When the Co-Ni-Cu compound Co5Ni3Cu2 in Amm2 is calculated with optPBE-vdW, the magnetic moment is 0.99 μB per atom.

When the Sc-Zr compound Sc3Zr in Pmmn is calculated with r²SCAN, the magnetic moment is 0.26 μB per atom.

When the cobalt germanide Co3Ge2 in P4/mmm is calculated with r²SCAN, the magnetic moment is 0.75 μB per atom.

We ran r²SCAN on osmium disilicide in P4/mmm and found that its magnetic moment is 0.00 μB per atom.